Simulation summary

Calculations on monoclinic LuAlTa$_2$O$_8$ (P2/m) with PBEsol yield a shear sound speed (polycrystalline) of 3.483 km/s and an elastic Debye temperature θ$_D$ of 512.8 K.

With PET-OMat-S+D3(BJ) (machine-learned potential), we obtain for Au3NbSeS2Te (Cm) a shear sound speed (polycrystalline) of 1.582 km/s and an elastic Debye temperature θ$_D$ of 176.0 K.

With MACE-MPA-0 (machine-learned potential), we obtain for monoclinic MgBeSnPbAs$_4$ (C2) (C2-type ordering) a shear sound speed (polycrystalline) of 1.941 km/s and an elastic Debye temperature θ$_D$ of 219.2 K.

With PBEsol+D3(BJ)-ATM, we obtain for orthorhombic CdBe$_3$S$_3$Se (Pmm2) a shear sound speed (polycrystalline) of 3.321 km/s and an elastic Debye temperature θ$_D$ of 431.4 K.

With r2SCAN, we obtain for Sr3CaPd4Ag4 (Pmm2) a shear sound speed (polycrystalline) of 1.917 km/s and an elastic Debye temperature θ$_D$ of 230.7 K.

Calculations on triclinic Ag$_2$HgGeTeS$_3$ (P1) with PET-OMAD-S (machine-learned potential) yield a shear sound speed (polycrystalline) of 1.461 km/s and an elastic Debye temperature θ$_D$ of 167.9 K.

Calculations on triclinic InPd$_4$BiSb$_2$ (P1) with PET-OMat-S (machine-learned potential) yield a shear sound speed (polycrystalline) of 1.551 km/s and an elastic Debye temperature θ$_D$ of 187.6 K.

Calculations on rhombohedral Ga$_7$P$_4$As$_3$ (R3m) with PBEsol yield a shear sound speed (polycrystalline) of 3.220 km/s and an elastic Debye temperature θ$_D$ of 384.3 K.

With PBEsol, we obtain for Ag3ClI2 (Imm2) a shear sound speed (polycrystalline) of 0.956 km/s and an elastic Debye temperature θ$_D$ of 103.2 K.

With HSE06, we obtain for monoclinic Li$_2$ZnSiSe$_2$S$_2$ (C2) a shear sound speed (polycrystalline) of 2.564 km/s and an elastic Debye temperature θ$_D$ of 308.1 K.

With PBEsol, we obtain for trigonal K$_6$OS$_2$ (P$\bar{3}$m1) a shear sound speed (polycrystalline) of 2.468 km/s and an elastic Debye temperature θ$_D$ of 274.8 K.

With MACE-MPA-0+D3(BJ) (machine-learned potential), we obtain for monoclinic MgCdZn$_2$SeS$_3$ (Cm) a shear sound speed (polycrystalline) of 2.313 km/s and an elastic Debye temperature θ$_D$ of 274.9 K.

Calculations on tetragonal In$_2$Al$_3$P$_5$ (I$\bar{4}$m2) with LDA yield a shear sound speed (polycrystalline) of 3.444 km/s and an elastic Debye temperature θ$_D$ of 408.7 K.

Calculations on Sc2FeCuCo4C2 (I4/mmm) with SOGGA yield a shear sound speed (polycrystalline) of 3.756 km/s and an elastic Debye temperature θ$_D$ of 565.1 K.

With PBE0-1/3, we obtain for monoclinic Ga$_2$AlAsSeS$_2$ (Cm) a shear sound speed (polycrystalline) of 2.700 km/s and an elastic Debye temperature θ$_D$ of 313.7 K.

With r2SCAN, we obtain for cubic Mg$_4$SnGeO$_8$ (F$\bar{4}$3m) a shear sound speed (polycrystalline) of 4.310 km/s and an elastic Debye temperature θ$_D$ of 649.8 K.